DFT results

silicon(100)/Ta5As4 interface by DFT (r2SCAN) -> interfacial energy γ 1.30 J m⁻²
Ti2Cu2Au in #127 by DFT (r2SCAN) -> Drude plasma frequency 3.37 eV, RMS Fermi velocity 2.59 ×10⁵ m/s, ρ0 × λ 12.0 ×10⁻¹⁶ Ω m², lowest free-carrier plasma energy 2.16 eV, maximum Drude plasma frequency 4.98 eV, best-axis ρλ 5.87 ×10⁻¹⁶ Ω m²
Sc3Zn2Al in P-3m1 by PET-MAD-S 1.6 (machine-learned potential) -> softest optical mode frequency at q = 0 (negative if unstable) 90.95 1/cm
Nb3Fe3Ni3InGa2 in #44 by MS-B86bl (remark: doubtful: it includes the strain energy of another functional's geometry) -> excess enthalpy over a mechanical mixture of F-43m NbFeNiGa and F-43m NbFeNiIn 7.562 meV atom⁻¹
Ba2Pt4CuZn3 in #115 by DFT (r2SCAN) -> ε2 at 0.5 eV excluding the intraband (Drude) term 47, ε2 at 0.75 eV excluding the intraband (Drude) term 51, ε2 at 1 eV excluding the intraband (Drude) term 36, ε2 at 1.25 eV excluding the intraband (Drude) term 31, ε2 at 1.5 eV excluding the intraband (Drude) term 22, ε2 at 2 eV excluding the intraband (Drude) term 15
Mg3ScN3 in #46 by DFT (r2SCAN) -> mass per unit volume 2.99 g/cm^3, energy above the convex hull of competing phases 105 meV atom⁻¹, cohesive energy Ec 4.54 eV per atom
KGaSe3 in #1 by r2SCAN+rVV10 -> mean Bader basin volume V_Bader of K 22.9 Å3, mean Bader basin volume V_Bader of Ga 14.2 Å3, mean Bader basin volume V_Bader of Se 35.9 Å3
Ni8Ge2As in #12 by DFT (r2SCAN) -> hyperbolic window width 0.00 eV, absorptive part ε2 of the interband dielectric function averaged from 800 to 2500 nm 39
IrNiCuAl in #216 by HSEsol -> computed electronic band gap 0.00 eV
Rh2PtSn4 in C2/m by DFT (r2SCAN) -> E_f -0.43 eV per atom
BaSrCaTeO6 in #146, (10-11) surface plane by DFT (r2SCAN) -> surface energy 1.22 J m⁻²
Ca2MgSe3 in #71 by DFT (r2SCAN) -> highest LO frequency of the IR-active modes 285 1/cm
ordered Al0.5Ga0.5 in #166 by hybrid DFT (HSE06) -> computed electronic band gap 0.00 eV
ordered Sn0.1Si0.9 in #82 by DFT (LDA) (remark: doubtful: it includes the strain energy of another functional's geometry) -> E_f 0.04 eV per atom
Ga0.6Si0.4O1.46N0.16/gallium nitride by r2SCAN with hybrid band edges (remark: a learned potential made the glass; this method failed a lab check: barrier for electrons) -> conduction band offset (insulator relative to the semiconductor) 1.656 eV
IrSbTe in P21/c by DFT-PBEsol -> computed electronic band gap 0.00 eV
Ag4Au3Sn2 in #12 by DFT (r2SCAN) -> distance between nearest silver atoms 2.82 angstrom, first-neighbor distance r(Au–Sn) 2.83 angstrom, first-neighbor distance r(Ag–Au) 2.88 angstrom
C2H10Ga2Ge4N2O12 in #2 by r2SCAN + spin-orbit coupling -> spin-orbit-induced spin splitting in the valence band 0.00 meV, valence-band spin-splitting constant 0.00 eV Å, conduction-band spin splitting 0.00 meV, CB spin-splitting coefficient α 0.00 eV Å
Fe3Ir5 in #65 by DFT (r2SCAN) (remark: metallic, and in good metals electrons carry most of the heat) -> B/G ratio 1.96, longitudinal sound velocity 5.18 km s⁻¹, shear-wave speed cs 2.85 km s⁻¹, average speed of sound 3.18 km s⁻¹, characteristic Debye temperature Θ 397 K, amorphous limit of the lattice thermal conductivity 1.1 W/m-K
Fr2AuBr7 in #139 by r2SCAN+rVV10 -> first-neighbor distance r(Au–Br) 2.46 angstrom, distance between nearest bromine atoms 2.56 angstrom, first-neighbor distance r(Fr–Br) 4.02 angstrom
Sn5O6 in #14, nitrogen dopant on an oxygen site (site 2 of 3), 1/24 substitution by hybrid DFT (HSE06) -> computed width of the largest electronic gap close to EF 1.741 eV, computed E_gap (HOMO-LUMO) 0.000 eV
TlAuCl4 in C2/c by r2SCAN+rVV10 shifted to the HSE06 gap -> refractive index (589 nm, 8° from c) 2.17, b-axis refractive index at 589 nm 2.25, refractive index n for 589 nm light polarised nearly normal to the b–c plane 2.39
Ga3AlP4 in I-42m, holes by r2SCAN + spin-orbit coupling -> Seebeck coefficient S at T = 300 K and doping concentration 1e+18 cm⁻³ 535 uV/K, Seebeck coefficient S at T = 300 K and doping concentration 1e+19 cm⁻³ 340 uV/K, Seebeck coefficient S at T = 300 K and doping concentration 1e+20 cm⁻³ 167 uV/K, Seebeck coefficient S at T = 300 K and doping concentration 1e+21 cm⁻³ 46 uV/K
wurtzite BeO in P63mc, +1.5% biaxial strain in the (11-20) plane by DFT (r2SCAN) -> strain energy 4.474 meV atom⁻¹, avg. in-plane stress (+ = tension) 7.392 GPa
RbGa3O5 in R-3c by derived from the study of a defect (r2SCAN, against HSE06's band edges), and from the study of self-trapping (r2SCAN, with the carrier's self-interaction removed) -> reaction energy for replacement of a hole by a proton -1.30 eV
RhPt3Ga in #63 by DFT (r2SCAN) -> computed band-gap energy (incl. SOC) 0.00 eV
Ti3MnCo4 in #229 by DFT (r2SCAN) -> net magnetic moment μ 0.84 μB/atom
V7Ge in #139 by DFT (r2SCAN) -> zz component of the Ge electric-field-gradient tensor in its principal axis system 1.32 ×10²¹ V/m², asymmetry parameter η of the Ge EFG tensor 0.60, magnitude of e²qQ/h at the Ge site 6.25 MHz, max. NQR freq. (Ge) 1.01 MHz
MgPt2Zn2 in #12 by DFT (r2SCAN) -> real part of the relative permittivity at 633 nm -8.2, optical dielectric constant (imaginary part, 633 nm) 12
MgRhSn in #189 by DFT (r2SCAN) -> DOS at EF 0.43 per eV per atom
Sr7H12Br2 in P-6 by DFT (r2SCAN) -> B/G ratio 1.39, longitudinal sound velocity 4.53 km s⁻¹, shear-wave speed cs 2.75 km s⁻¹, average speed of sound 3.03 km s⁻¹, characteristic Debye temperature Θ 354 K, amorphous limit of the lattice thermal conductivity 0.85 W/m-K
In5Se8 in F-43m by r2SCAN+rVV10 -> volume per atom 26.7 Å^3/atom